First-principles data

Crystal, Symmetry, System, Theory, Result, expt.
barium scandium oxide (Ba2Sc2O5), Ima2, temperature: 300, Boltzmann equation in the hybrid HSE06, "HSE06-BTE ⟨κ_l⟩ at room temperature 2.85 W/(m·K); HSE06-BTE phonon thermal conductivity at room temperature, minimised over all directions 2.40 W/(m·K); ratio of κ_L along the most conductive direction to that along the least conductive at room temperature (Boltzmann transport, HSE06) 1.40; mean fractional phonon linewidth ⟨Γ/ω⟩ at room temperature from HSE06 4.1 %; relative coherence contribution to the lattice thermal conductivity at room temperature (BTE, HSE06) 16.97 %", -
barium zinc nitride (Ba2ZnN2), I4/mmm, temperature: 300, Boltzmann equation in the hybrid HSE06, "HSE06-BTE ⟨κ_l⟩ at room temperature 2.41 W/(m·K); HSE06-BTE phonon thermal conductivity at room temperature, minimised over all directions 2.29 W/(m·K); ratio of κ_L along the most conductive direction to that along the least conductive at room temperature (Boltzmann transport, HSE06) 1.16; avg. phonon linewidth/frequency (300 K, BTE, HSE06) 5.15 %; relative coherence contribution to the lattice thermal conductivity at room temperature (BTE, HSE06) 8.35 %", -
KAl2GeAs, P3m1, temperature: 300, Boltzmann equation in the hybrid HSE06, "HSE06-BTE ⟨κ_l⟩ at room temperature 5.55 W/(m·K); HSE06-BTE phonon thermal conductivity at room temperature, minimised over all directions 1.90 W/(m·K); ratio of κ_L along the most conductive direction to that along the least conductive at room temperature (Boltzmann transport, HSE06) 3.89; avg. phonon linewidth/frequency (300 K, BTE, HSE06) 1.54 %; relative coherence contribution to the lattice thermal conductivity at room temperature (BTE, HSE06) 1.55 %", -
Li2CuSb, F-43m, temperature: 300, Boltzmann equation in the hybrid HSE06, "HSE06-BTE ⟨κ_l⟩ at room temperature 3.52 W/(m·K); HSE06-BTE phonon thermal conductivity at room temperature, minimised over all directions 3.52 W/(m·K); ratio of κ_L along the most conductive direction to that along the least conductive at room temperature (Boltzmann transport, HSE06) 1.00; mean fractional phonon linewidth ⟨Γ/ω⟩ at room temperature from HSE06 3.4 %; relative coherence contribution to the lattice thermal conductivity at room temperature (BTE, HSE06) 7.06 %", -
MgSnO3, R3c, temperature: 300, Boltzmann equation in the hybrid HSE06, "HSE06-BTE ⟨κ_l⟩ at room temperature 16.91 W/(m·K); HSE06-BTE phonon thermal conductivity at room temperature, minimised over all directions 15.71 W/(m·K); ratio of κ_L along the most conductive direction to that along the least conductive at room temperature (Boltzmann transport, HSE06) 1.23; avg. phonon linewidth/frequency (300 K, BTE, HSE06) 1.07 %; relative coherence contribution to the lattice thermal conductivity at room temperature (BTE, HSE06) 1.60 %", "MgSnO3 (phase not stated): thermal conductivity = 0.0761 W/(cm K) (317.3 K, bulk density 5.18 g/cm3, water absorption 0.26%)"
AcHO, F-43m, temperature: 300, Boltzmann equation in the hybrid HSE06, "HSE06-BTE ⟨κ_l⟩ at room temperature 20.47 W/(m·K); HSE06-BTE phonon thermal conductivity at room temperature, minimised over all directions 20.47 W/(m·K); ratio of κ_L along the most conductive direction to that along the least conductive at room temperature (Boltzmann transport, HSE06) 1.00; avg. phonon linewidth/frequency (300 K, BTE, HSE06) 2.29 %; relative coherence contribution to the lattice thermal conductivity at room temperature (BTE, HSE06) 0.52 %", -